Computed values

Q: What does PBEsol+SOC give for Ga$_4$Al$_2$FeY$_2$ (I4/mmm, #139) (remark: another spin order may be lower)?
A: The total spin moment is 1.47 μB per formula unit.

Q: What does HISS give for CoAuCu (P3m1) (remark: another spin order may be lower)?
A: The magnetic moment per formula unit is 1.99 μB.

Q: What does DFT (PBEsol) give for CuSr$_2$Ge (R3m, #160) (remark: doubtful: two programs disagree under PBEsol)?
A: The net magnetic moment is 0.26 μB per formula unit.

Task: estimate the r2SCAN+U result for MnAg$_2$F$_6$ (P$\bar{3}$, #147).
Answer: total magnetic moment per formula unit 3.00 μB

Task: estimate the rVV10 result for SnRh$_2$Np$_2$ (P4/mbm, #127) (remark: other calculations of this phase find no net moment).
Answer: total magnetic moment per formula unit 6.85 μB

Q: What does r2SCAN+U give for CuZnV2O6 (C2) (remark: the magnetic order is undecided)?
A: The net magnetic moment is 1.0 μB per formula unit.

Task: estimate the r2SCAN+rVV10 result for K3Cu3P2 (R-3m).
Answer: total spin moment per formula unit 0.00 μB

Q: What does hybrid DFT (HSE06) give for NaV3O7 (P1)?
A: The net magnetic moment is 0.00 μB/formula unit.